Crystal; Space group; Method; Remark; Total magnetic moment per formula unit [μB]
I1 N1 Ti1; #137; r2SCAN+D4; -; 0.00
Be3 N3 V1; #187; DFT-r2SCAN; -; 0.00
Al1 Cu4 O6 V1; #22; DFT-PBE; -; 0.11
Cr1 Mo1 O6; #123; DFT-PBE; -; 0.26
F5 Na4 Tl1; #166; r2SCAN+rVV10; -; 0.00
F6 Lu1 Nd1; #26; DFT-r2SCAN; 4f moments left out; 0.00
Mn5Si3O12 garnet; -; vdW-DF3-opt2; -; 3.0
Rb2NaHoF6; Fm-3m; r2SCAN+rVV10; 4f moments left out; 0.00
AuTa3O8; P21/c; DFT-r2SCAN; -; 0.00
Nb1 O6 Te1 Tl1; #46; DFT-r2SCAN; -; 0.00
Am1 Cu2 La3 O8; #99; DFT-r2SCAN; -; 5.43
NaCaMgCrSi4O12; C2; r2SCAN+U; -; 3.0
As1 Ga4 Sb3; #215; r2SCAN+rVV10; -; 0.00
Ni3 Pt4; #139; DFT-r2SCAN; -; 4.24
Mg1 O6 Pb2 Te1; #148; DFT-r2SCAN; -; 0.00
Cr1 Ga2 V1; #139; DFT-PBEsol; -; 0.00